Computed values

At the r2SCAN+rVV10 shifted to the HSE06 gap level, Ba2InGaSe5 (Cmc2_1) shows a na(589 nm) of 2.86, a refractive index at 589 nm for light polarized along b of 2.73 and a refractive index n in the crystallographic c direction at λ = 589 nm of 2.88.

At the r2SCAN+U shifted to the HSE06 gap level, Li2Mn3CrO8 (C2/m) shows a refractive index at 589 nm in a direction 14° from the a axis of 2.27, a refractive index at 47° from [001] at a wavelength of 589 nm of 2.30 and a refractive index at 589 nm for light polarized along b of 2.37.

According to r2SCAN shifted to the HSE06 gap, SrBi2PtO6 (R3) has an ordinary index no at 589 nm (E ⊥ c) of 2.60 and a refractive index n in the crystallographic c direction at λ = 589 nm of 2.54.

According to r2SCAN shifted to the HSE06 gap, K4WO5 (P-1) has a refractive index at 589 nm for light polarized at 31° to b of 1.75, a refractive index at 15° from [001] at a wavelength of 589 nm of 1.78 and a refractive index at 589 nm in a direction 38° from the a axis of 1.82.

According to r2SCAN+rVV10 shifted to the HSE06 gap, Ca4PBr5 (C2/m) has a RI at 589 nm (close to the ab-plane normal) of 2.02, a refractive index at 589 nm in a direction 3° from the a axis of 2.05 and a refractive index at 589 nm for light polarized along b of 2.08.

According to r2SCAN shifted to the HSE06 gap, MgSi2B12 (Pnma) has a na(589 nm) of 2.93, a refractive index at 589 nm for light polarized along b of 2.95 and a refractive index n in the crystallographic c direction at λ = 589 nm of 2.95.

According to r2SCAN+U shifted to the HSE06 gap, Mg2Mn3O8 (Pmn2_1) has a na(589 nm) of 2.41, a refractive index at 589 nm for light polarized along b of 2.41 and a refractive index n in the crystallographic c direction at λ = 589 nm of 2.18.

At the r2SCAN+U shifted to the HSE06 gap level, Ba2DyWO6 (C2/m) shows a refractive index at 589 nm in a direction 9° from the a axis of 2.24, a refractive index at 589 nm for light polarized along b of 2.32 and a RI at 589 nm (close to the ab-plane normal) of 2.32.

According to r2SCAN shifted to the HSE06 gap, Ba2UO2(PO4)2 (C2/m) has a refractive index at 589 nm for light polarized along b of 1.71, a n(589 nm) nearly ⊥ bc of 1.73 and a refractive index at 6° from [001] at a wavelength of 589 nm of 1.79.

According to r2SCAN+rVV10 shifted to the HSE06 gap, BeIn2Cl4 (I-42m) has an ordinary index no at 589 nm (E ⊥ c) of 2.24 and a refractive index n in the crystallographic c direction at λ = 589 nm of 1.91.

According to r2SCAN+rVV10 shifted to the HSE06 gap, ordered MoTe0.5S1.5 (P3m1) has an ordinary index no at 589 nm (E ⊥ c) of 5.83 and a refractive index n in the crystallographic c direction at λ = 589 nm of 3.60.

At the r2SCAN shifted to the HSE06 gap level, K2H2P2O6·H2O (P2_1/c) shows a refractive index at 589 nm normal to the bc plane of 1.54, a refractive index at 589 nm for light polarized along b of 1.54 and a refractive index n in the crystallographic c direction at λ = 589 nm of 1.56.

At the r2SCAN+rVV10 shifted to the HSE06 gap level, MnScInSe3 (Cmcm) shows a na(589 nm) of 3.66, a refractive index at 589 nm for light polarized along b of 3.85 and a refractive index n in the crystallographic c direction at λ = 589 nm of 3.80.

According to r2SCAN shifted to the HSE06 gap with spin–orbit coupling, Cs2YbIBrCl2 (I4mm) has an ordinary index no at 589 nm (E ⊥ c) of 1.76 and a refractive index n in the crystallographic c direction at λ = 589 nm of 1.75.

According to r2SCAN+rVV10 shifted to the HSE06 gap, Cs4RbCuSb2 (R-3m) has an ordinary index no at 589 nm (E ⊥ c) of 3.31 and a refractive index n in the crystallographic c direction at λ = 589 nm of 4.37.

According to r2SCAN+rVV10 shifted to the HSE06 gap, C12H8Br2N2O2Os (Pc) has a refractive index at 3° from [001] at a wavelength of 589 nm of 1.90, a n(589 nm) nearly ⊥ bc of 2.04 and a refractive index at 589 nm for light polarized along b of 2.09.